DFT results

monoclinic AlNbO4 (P2/c, monoclinic) / HSE06+BSE / Eb (lowest direct exciton) 0.711 eV / excitation energy of the lowest-lying bright excitonic state 4.283 eV / 589 nm refractive index with excitonic contributions included 2.290